According to r²SCAN, AlF3 in Cmcm has a volume of the conventional unit cell of 585.6 Å³ and a number of formula units Z of 12. At the r²SCAN level, Sc4N3H3 in P-3m1 shows a unit-cell volume of 208.0 Å³ and a number of atoms in the cell of 20. At the r²SCAN+D3(BJ)+SOC level, Ba3HfTi2P6 in C2/m shows a cell volume of 551.9 Å³ and a number of formula units Z of 2. According to revPBE, LuNiSi3 in Cmmm has a volume of the conventional unit cell (Z = 4) of 322.8 Å³.